DFT results

- ScPdIn2 (space group C2/m, #12): DFT (PBEsol) (remark: doubtful: it relaxed to a cell whose proportions differ from the given one's by over 8%) DOS within ~0.2 eV of E_F 0.617 states/eV per atom